DFT results

YOF(0001) on a Nb2O5(001) substrate | r²SCAN+rVV10 | work of separation 0.71 J/m^2 | smallest cross-interface atomic separation 2.07 Å | potential step due to the interface dipole -1.11 eV
Te3SeO8 (space group P-1), S on O's site, site 2i at 0.32 0.36 0.07 | HSE06 (remark: further charges may be stable) | (2-/4-) thermodynamic transition level above the valence band edge 2.68 eV | (2-/4-) thermodynamic transition level below the conduction band edge 1.29 eV